| compound | symmetry | method | result |
|---|---|---|---|
| trigonal Pb₂CdS₂Se | P3̄m1, No. 164 | DFT-r2SCAN | cell volume 151.5 Å³; number of atoms in the cell 6 |
| orthorhombic BaSrZr₂O₆ | Cmcm, No. 63 | DFT-r2SCAN | volume of the unit cell 577.2 Å³; number of formula units Z 4 |
| Nb2MnB2 | P4/mbm | DFT-r2SCAN | volume of the conventional unit cell 115.2 Å³; number of atoms in the cell 10 |
| Pd2AuHg | Fm-3m | DFT-r2SCAN | unit cell volume 270.1 Å³; number of formula units Z 4 |